trigonal InAl2B5N8 in P3m1 by r2SCAN+D3(BJ) -> unit cell volume (16 atoms) 175.5 Å³, volume per atom 10.97 Å³
cubic K2SeBr6 in Fm-3m by DFT-PBEsol -> unit cell volume 1109 Å³, number of formula units Z 4
Mn2CrGa in P4/mmm by DFT (r2SCAN) -> cell volume V 57.96 Å³, number of formula units Z 1, volume per atom 14.49 Å³
wolframite-type GaTaO4 by DFT (r2SCAN) -> unit cell volume 127.6 Å³, number of atoms in the cell 12
KCuH3 in I4/mcm by DFT-PBEsol -> unit cell volume (Z = 4) 221.2 Å³
chalcopyrite CdGeP2 by DFT (r2SCAN) -> unit cell volume 359.5 Å³, number of atoms in the cell 16
Mg2Hg in Pnma by DFT-PBE -> conventional cell volume (Z = 4) 259.4 Å³
Ti12FeCo3 in C2/m by DFT-PBEsol -> unit cell volume 457.5 Å³, number of formula units Z 2, volume per atom 14.30 Å³